[r²SCAN] KSb₄F₁₃ (#82): mean K on-site force constant = 33 N/m, mean Sb on-site force constant = 324 N/m, mean F on-site force constant = 110 N/m
[r²SCAN] Bi₂BaO₆ (#70): mean Ba on-site force constant = 78 N/m, mean Bi on-site force constant = 447 N/m, mean O on-site force constant = 167 N/m
[r²SCAN] Ho2CoIn8 (P4/mmm): mean Ho on-site force constant = 104 N/m, mean Co on-site force constant = 103 N/m, mean In on-site force constant = 82 N/m
[r²SCAN] AlBiSr₃O₆ (#14): mean Sr on-site force constant = 131 N/m, mean Bi on-site force constant = 288 N/m, mean Al on-site force constant = 328 N/m, mean O on-site force constant = 160 N/m